Calculated properties

* beryllium arsenide (#122): r2SCAN+rVV10 conventional cell volume 293.2 Å³, number of atoms in the cell 20, volume per atom 14.66 Å³
* Ga2Te3Se2 (#12): rVV10 conventional cell volume 419.7 Å³, number of atoms in the cell 14, volume per atom 29.98 Å³